Computed values

cubic PdV (Pm-3m) by vdW-DF2 (remark: another spin order may be lower) -> magnetic moment per formula unit 2.28 μB
tetragonal HfPd₅Sb₂ (I4/mmm) by r2SCAN meta-GGA -> magnetic moment per formula unit 0.00 μB
wurtzite BP (P63mc) by r2SCAN+rVV10 -> magnetic moment per formula unit 0.00 μB
cubic platinum monohydride (F-43m) by r2SCAN meta-GGA -> magnetic moment per formula unit 0.00 μB
trigonal Mg₂TaN₃ (P3₁) by r2SCAN meta-GGA -> magnetic moment per formula unit 0.00 μB
rhombohedral LuTaC (R3m) by r2SCAN+rVV10 -> magnetic moment per formula unit 0.00 μB
tetragonal MnAu (P4/mmm) by r2SCAN meta-GGA -> magnetic moment per formula unit 0.00 μB
Tl3BO3 (P-62m) by rev-vdW-DF2 -> magnetic moment per formula unit 0.00 μB
orthorhombic MnFeNi₂ (Pmmm) by DFT (PBE) -> magnetic moment per formula unit 0.00 μB
monoclinic ThI₃Cl (P2₁/c) by r2SCAN+rVV10 -> magnetic moment per formula unit 0.00 μB
Heusler TiCo₂Sn by LAK -> magnetic moment per formula unit 2.00 μB
rhombohedral LuBiO₃ (R3c) by r2SCANh -> magnetic moment per formula unit 0.00 μB
K4FeTe3 (P-6m2) by r2SCAN meta-GGA -> magnetic moment per formula unit 0.00 μB
cubic ScFe₃C (Pm-3m) by r2SCAN meta-GGA -> magnetic moment per formula unit 0.00 μB
orthorhombic Cr₆NiIr₅ (Immm) by r2SCAN meta-GGA -> magnetic moment per formula unit 0.00 μB
tetragonal triuranium silicide (I4/mcm) by DFT (PBE) -> magnetic moment per formula unit 0.00 μB
Sr2FeTiO6 (Fm-3m) by r2SCAN meta-GGA (remark: the magnetic order is undecided) -> magnetic moment per formula unit 0.00 μB
monoclinic titanium tritelluride (P2₁/m) by r2SCAN+D4 -> magnetic moment per formula unit 0.00 μB
BaGe2O3 (R32) by r2SCAN meta-GGA -> magnetic moment per formula unit 0.00 μB
orthorhombic Na₄Ni₂O₃ (Pmm2) by r2SCAN meta-GGA (remark: the magnetic order is undecided) -> magnetic moment per formula unit 2.00 μB
monoclinic VNbO₄ (P2/c) by v2-sregTM (remark: other calculations of this phase find no net moment) -> magnetic moment per formula unit 2.00 μB
tetragonal Sr₄Co₂Ti₂O₁₁ (I4/mmm) by r2SCAN meta-GGA -> magnetic moment per formula unit 2.00 μB
orthorhombic dineodymium tritelluride (Pnma) by HSEsol (remark: 4f moments left out) -> magnetic moment per formula unit 0.00 μB
orthorhombic Fe₃Co (Cmmm) by DFT (PBE) -> magnetic moment per formula unit 9.20 μB